hexagonal Rb₃Bi | r²SCAN+rVV10 shifted to the HSE06 gap | static index of refraction (electronic only) 2.86 | electronic contribution to the dielectric constant 8.16 | real refractive index (589 nm) 2.22 | birefringence in the long-wavelength limit 0.295 | birefringence (λ = 589 nm) 0.209 | threshold energy for direct absorption of 1 per micrometer 0.52 eV
AuCrSnS₃ (space group No. 63) | r2SCAN | magnitude of the Cr spin magnetic moment with spin-orbit coupling 2.78 μB
InP₂S₆ (space group No. 146), temp. 300 K | r²SCAN+rVV10 | 50% quantile of the κL-weighted phonon frequency distribution for a 100 nm grain size 41 1/cm | 90% quantile of the κL-weighted phonon frequency distribution for a 100 nm grain size 72 1/cm
HgI (space group No. 186), under 0.5 GPa | RPA@r²SCAN | enthalpy relative to the I4/mmm phase 386.8 meV per atom
CoPtNi₄Si₆ (space group No. 25) | HSE06 (remark: doubtful: it includes the strain energy of another functional's geometry) | formation energy from the elements -0.48 eV atom⁻¹
TaNbPd₆ (space group No. 25) | r2SCAN | elastic modulus c44 75.5 GPa | elastic modulus c55 66.6 GPa | elastic modulus c66 40.6 GPa
RbPtWO₆ (space group No. 74) | r2SCAN | closest W–O contact distance 1.89 angstrom | closest Pt–O contact distance 1.93 angstrom | closest Rb–O contact distance 3.04 angstrom
Mg₄VPt₅ (space group No. 123) | r2SCAN | max. atomic-sphere spin moment ms 1.69 μB
Ti2CoCu (space group Fm-3m), Zn substituting for Cu, 1 in 8 | SG4 | DOS near EF (about ±0.4 eV) 1.186 states/eV per atom
V₂Pd₃ (space group No. 139) | r²SCAN with spin–orbit coupling | MCA constant 0.21 MJ/m³ | magnetocrystalline anisotropy energy 0.048 meV per magnetic atom
CrGeMoO₆ (space group No. 102) | HSE06 | electronic contribution to the dielectric constant 5.72 | index of refraction 2.39 | double refraction 0.161 | sub-gap reflectivity R 0.168 | optical polarizability 13.3 Å³ per formula unit
V₄MoSe₁₀ (space group No. 160) | r²SCAN+rVV10 | mean Bader charge on vanadium atoms 1.36 e | mean Bader charge on molybdenum atoms 1.07 e | mean Bader charge on selenium atoms -0.65 e
largely disordered BaIr/a-Al₂O₃ interface, interfacial oxygen 4.5 nm⁻² | r²SCAN with HSE06 band edges (remark: a learned potential made the glass; doubtful) | p-SBH 5.029 eV
HfTiO4 (space group I41md), +3.6% uniaxial strain along [001], other dimensions held | r2SCAN | E_strain 21.79 meV per atom | uniaxial stress (+ tensile, − compressive) 16.14 GPa
KTaO₃–CaZrO₃ heterointerface, coherently strained to (001)-oriented SrTiO₃ | a dielectric-dependent hybrid with spin–orbit coupling (remark: this method failed a lab check: barrier for electrons) | CBO (second layer relative to the first layer) 2.279 eV
CuGaTeSe (space group No. 9), magnesium-on-gallium substitution (Mg_Ga), growth conditions giving the lowest defect formation energy | r²SCAN+rVV10 with HSE06 band edges | charge-state 0 formation energy (EF at the VB maximum) 0.95 eV | charge-state -1 formation energy (EF at the VB maximum) 0.99 eV